First-principles data

crystal; space group; case; functional; remark; result; lab value
IrO6Sc3; R-3; at 600 K; r²SCAN; -; "lattice thermal conductivity along the a axis 5.7 W m-1 K-1; lattice thermal conductivity κ_l in the b direction 5.7 W m-1 K-1; phonon thermal conductivity parallel to c 5.4 W m-1 K-1"; -
Ga2SSeTe; Cc; at 300 K; r2SCAN+rVV10; -; "lattice thermal conductivity along the a axis 2.7 W m-1 K-1; lattice thermal conductivity κ_l in the b direction 2.0 W m-1 K-1; phonon thermal conductivity parallel to c 3.4 W m-1 K-1"; -
Mn2O6Ti; P-31m; at 600 K; r2SCAN+U; -; "lattice thermal conductivity along the a axis 7.6 W m-1 K-1; lattice thermal conductivity κ_l in the b direction 7.6 W m-1 K-1; phonon thermal conductivity parallel to c 6.5 W m-1 K-1"; -
MnN3Sr2; P-1; at 300 K; r²SCAN; -; "lattice thermal conductivity along the a axis 2.6 W m-1 K-1; lattice thermal conductivity κ_l in the b direction 3.8 W m-1 K-1; phonon thermal conductivity parallel to c 4.0 W m-1 K-1"; -
CoF6Mg2; R3; at 600 K; r2SCAN+U; -; "lattice thermal conductivity 3.1 W m-1 K-1; κ_lat without phonon-isotope scattering 3.1 W m-1 K-1; lattice thermal conductivity of a polycrystal with 100 nm grains 2.6 W m-1 K-1; lattice thermal diffusivity α_L 0.94 mm²/s; C_V 3.29 MJ/(m³ K); heat-capacity-weighted anharmonic linewidth-to-frequency ratio in percent 5.1"; -
Gd2O6TiZn; P2_1/c; at 600 K; r²SCAN; -; "lattice thermal conductivity 2.1 W m-1 K-1; κ_lat without phonon-isotope scattering 2.1 W m-1 K-1; lattice thermal conductivity of a polycrystal with 100 nm grains 1.8 W m-1 K-1; lattice thermal diffusivity α_L 0.62 mm²/s; C_V 3.35 MJ/(m³ K); heat-capacity-weighted anharmonic linewidth-to-frequency ratio in percent 7.8"; -
Ba2LaInS5; Cmc21; at 600 K; r2SCAN+rVV10; -; "lattice thermal conductivity 0.73 W m-1 K-1; κ_lat without phonon-isotope scattering 0.73 W m-1 K-1; lattice thermal conductivity of a polycrystal with 100 nm grains 0.66 W m-1 K-1; lattice thermal diffusivity α_L 0.49 mm²/s; C_V 1.48 MJ/(m³ K); heat-capacity-weighted anharmonic linewidth-to-frequency ratio in percent 6.6"; -
tetragonal Si3W5; -; at 600 K; r²SCAN; "metallic, and in good metals electrons carry most of the heat; the lattice part leaves out scattering by electrons, so may be too high"; "lattice thermal conductivity 6.0 W m-1 K-1; κ_lat without phonon-isotope scattering 6.1 W m-1 K-1; lattice thermal conductivity of a polycrystal with 100 nm grains 4.3 W m-1 K-1; lattice thermal diffusivity α_L 2.1 mm²/s; C_V 2.81 MJ/(m³ K); heat-capacity-weighted anharmonic linewidth-to-frequency ratio in percent 1.4"; -
Ba2Cu(AsO4)2; C2/m; at 600 K; r²SCAN; -; "lattice thermal conductivity 1.3 W m-1 K-1; κ_lat without phonon-isotope scattering 1.3 W m-1 K-1; lattice thermal conductivity of a polycrystal with 100 nm grains 1.1 W m-1 K-1; lattice thermal diffusivity α_L 0.57 mm²/s; C_V 2.21 MJ/(m³ K); heat-capacity-weighted anharmonic linewidth-to-frequency ratio in percent 7.0"; -
CuS4ScZr; Imma; at 300 K; r²SCAN; -; "lattice thermal conductivity along the a axis 5.6 W m-1 K-1; lattice thermal conductivity κ_l in the b direction 5.2 W m-1 K-1; phonon thermal conductivity parallel to c 4.8 W m-1 K-1"; -
B2FO4Sb; P3_2; at 600 K; r²SCAN; -; "lattice thermal conductivity along the a axis 1.3 W m-1 K-1; lattice thermal conductivity κ_l in the b direction 1.3 W m-1 K-1; phonon thermal conductivity parallel to c 2.5 W m-1 K-1"; -
GaLa2N3; C2/c; at 300 K; r²SCAN; -; "lattice thermal conductivity along the a axis 2.7 W m-1 K-1; lattice thermal conductivity κ_l in the b direction 2.6 W m-1 K-1; phonon thermal conductivity parallel to c 2.8 W m-1 K-1"; -
RhO(OH); Pmn21; at 300 K; r²SCAN; -; "lattice thermal conductivity along the a axis 150 W m-1 K-1; lattice thermal conductivity κ_l in the b direction 91 W m-1 K-1; phonon thermal conductivity parallel to c 78 W m-1 K-1"; -
F6PdTi; R-3; at 300 K; r²SCAN; -; "lattice thermal conductivity along the a axis 4.2 W m-1 K-1; lattice thermal conductivity κ_l in the b direction 4.2 W m-1 K-1; phonon thermal conductivity parallel to c 5.9 W m-1 K-1"; -
chalcopyrite-type LiN2P; -; at 300 K; r²SCAN; -; "lattice thermal conductivity 44 W m-1 K-1; κ_lat without phonon-isotope scattering 46 W m-1 K-1; lattice thermal conductivity of a polycrystal with 100 nm grains 23 W m-1 K-1; lattice thermal diffusivity α_L 17 mm²/s; C_V 2.55 MJ/(m³ K); heat-capacity-weighted anharmonic linewidth-to-frequency ratio in percent 0.51"; -
B2BaS4; Cc; at 300 K; r²SCAN; -; "lattice thermal conductivity along the a axis 1.4 W m-1 K-1; lattice thermal conductivity κ_l in the b direction 0.81 W m-1 K-1; phonon thermal conductivity parallel to c 2.6 W m-1 K-1"; -
Al3Pt5; Pbam; at 300 K; r²SCAN; "metallic, and in good metals electrons carry most of the heat; the lattice part leaves out scattering by electrons, so may be too high"; "lattice thermal conductivity along the a axis 2.1 W m-1 K-1; lattice thermal conductivity κ_l in the b direction 1.6 W m-1 K-1; phonon thermal conductivity parallel to c 2.3 W m-1 K-1"; -
Al2SbP; I-42d; at 600 K; r2SCAN+rVV10; -; "lattice thermal conductivity 14 W m-1 K-1; κ_lat without phonon-isotope scattering 14 W m-1 K-1; lattice thermal conductivity of a polycrystal with 100 nm grains 5.1 W m-1 K-1; lattice thermal diffusivity α_L 8.3 mm²/s; C_V 1.64 MJ/(m³ K); heat-capacity-weighted anharmonic linewidth-to-frequency ratio in percent 1.0"; -
Ba2Mn2OSe2F2; I4/mmm; at 300 K; r²SCAN; -; "lattice thermal conductivity along the a axis 2.7 W m-1 K-1; lattice thermal conductivity κ_l in the b direction 2.7 W m-1 K-1; phonon thermal conductivity parallel to c 1.5 W m-1 K-1"; -
CoFeO(PO4); Pnma; at 300 K; r2SCAN+U; -; "lattice thermal conductivity 3.5 W m-1 K-1; κ_lat without phonon-isotope scattering 3.6 W m-1 K-1; lattice thermal conductivity of a polycrystal with 100 nm grains 2.7 W m-1 K-1; lattice thermal diffusivity α_L 1.4 mm²/s; C_V 2.62 MJ/(m³ K); heat-capacity-weighted anharmonic linewidth-to-frequency ratio in percent 2.5"; -
BiMgO5P; P2_1/c; at 600 K; r²SCAN; -; "lattice thermal conductivity along the a axis 1.6 W m-1 K-1; lattice thermal conductivity κ_l in the b direction 1.6 W m-1 K-1; phonon thermal conductivity parallel to c 1.6 W m-1 K-1"; -
B4GeO7; Pmn2_1; at 600 K; r²SCAN; -; "lattice thermal conductivity along the a axis 5.8 W m-1 K-1; lattice thermal conductivity κ_l in the b direction 8.5 W m-1 K-1; phonon thermal conductivity parallel to c 7.6 W m-1 K-1"; -
F2Sr; P-62m; at 300 K; r²SCAN; -; "lattice thermal conductivity along the a axis 1.8 W m-1 K-1; lattice thermal conductivity κ_l in the b direction 1.8 W m-1 K-1; phonon thermal conductivity parallel to c 2.2 W m-1 K-1"; F2Sr (cubic, Fm-3m): thermal conductivity = 8.3 W/(m K) (single crystal, 300 K)
IrNiO6Te; P-31c; at 600 K; r2SCAN+U; -; "lattice thermal conductivity along the a axis 5.0 W m-1 K-1; lattice thermal conductivity κ_l in the b direction 5.0 W m-1 K-1; phonon thermal conductivity parallel to c 3.3 W m-1 K-1"; -